Q: What does r2SCAN give for PtIrNiNb (space group Pmmm, #47)?
A: The lowest ω_opt(Γ) (< 0 if imaginary) is 75.76 cm⁻¹.

Q: What does r2SCAN with spin–orbit coupling give for holes in Hg₃MgTe₄ (space group P-43m, #215) (remark: The undoped crystal's own electrons and holes change the coefficient by 10 μV/K or more up to 10¹⁸ per cm³ at 300 K, up to 10¹⁹ at 600 K and up to 10¹⁹ at 900 K, and the second set's often at heavier doping and lower temperature too. Those values, of which some even have their sign reversed, hang on the gap, and on giving electrons and holes the same relaxation time. r2SCAN usually makes a gap too narrow. HSE06 gives these bands a gap of 0.48 eV)?
A: The max. power factor/τ (Seebeck magnitude ≥ 100 μV/K, T = 900 K) is 31 ×10¹⁰ W/(m K² s).

Task: estimate the r2SCAN result for the (100) surface of Ba9In4 (space group I4/m).
Answer: vacuum work function 2.41 eV

Q: What does DD-r2SCANH with spin-orbit coupling give for NbCuRb₂Te₄ (space group Fddd, #70)?
A: The theoretical bandgap is 1.53 eV.

Task: estimate the r2SCAN result for WPt12Cu3 (space group P4/mmm).
Answer: electric field gradient Vzz at W 2.08 ×10²¹ V/m² and W-site field-gradient asymmetry parameter 0.00

Task: estimate the r2SCAN result for VNbO₅ (space group P4/nmm, #129) (remark: has imaginary modes).
Answer: lowest phonon frequency ω_min (imaginary shown as negative) -45 cm⁻¹, highest lattice vibrational frequency 1037 cm⁻¹ and maximum ωLO(Γ) 1033 cm⁻¹

Q: What does r2SCAN give for Mo₂VS₄ (space group C2/c, #15)?
A: The theoretical smallest valence-to-conduction band separation at the same k-point is 0.33 eV.

Q: What does r2SCAN+DMFT at 600 K with a fixed double counting give for Co₅Fe₃ (space group Cmmm, #65)?
A: The sensitivity of the electrical resistivity to a factor-of-ten decrease in the assumed scattering rate is 10 %, the thermoelectric power factor S²σ of the paramagnetic phase at 600 K from DMFT is 0.0 μW/(cm K²) and the paramagnetic DMFT electronic thermal conductivity at 600 K is 20.5 W/mK.

Task: estimate the r2SCAN with HSE06 band edges result for O_N in Sc₂YN₃ (space group P-3m1, #164) (2d site at (1/3, 2/3, 0.82)) (remark: further charges may be stable; Its formation energy is below zero at every Fermi level, so either the crystal takes up this defect in bulk, or a competing phase that would limit it isn't listed).
Answer: ε(+1/0) − Ev 0.91 eV and Ec − ε(+1/0) 0.00 eV

Task: estimate the r2SCAN result for gallium vanadate (GaVO₄) (space group C2/m, #12) (calculated at 300 K).
Answer: cubic anharmonicity of the forces at classical thermal amplitudes as a percentage of the harmonic term 13, 4ph percentage of the scattering rate of heat-carrying modes 11 and off-diagonal contribution to lattice thermal conductivity in percent 13

Q: What does r2SCAN+U give for a (1-10) slab of MoYBa₂O₆ (space group P-1, #2) (outermost layer O, subsurface 2 Ba, from the bulk band edges)?
A: The surface EA is 1.54 eV.

Task: estimate the LDA result for Au_Ga in chalcopyrite silver gallium selenide (space group I-42d, #122) (substituted fraction x = 1/8) (remark: doubtful).
Answer: total spin magnetic moment of the cell 0.001 μ_B

Task: estimate the r2SCAN+U result for ZnNi2O4 (space group Cm).
Answer: net magnetization 0.10 Bohr magnetons per atom

Task: estimate the r2SCAN+U+rVV10 shifted to the HSE06 gap result for CoTlNaCl₄ (space group P2₁/m, #11).
Answer: refractive index n along [010] at λ = 589 nm 1.82, refractive index at 589 nm in a direction 4° from the a axis 1.83 and refractive index at 589 nm nearly normal to the ab plane 1.88

Q: What does r2SCAN+rVV10 with HSE06 band edges give for CeO₂ (111) on BaHI (001)?
A: The valence band step from the substrate to the film is -1.37 eV and the conduction band step from the substrate to the film is -1.39 eV.

Task: estimate the r2SCAN result for GaNi₆Hf (space group P4/mmm, #123).
Answer: first-neighbor distance r(Ni–Ga) 2.48 Å, nearest-neighbour spacing d(Ni–Ni) 2.48 Å and first-neighbor distance r(Hf–Ni) 2.58 Å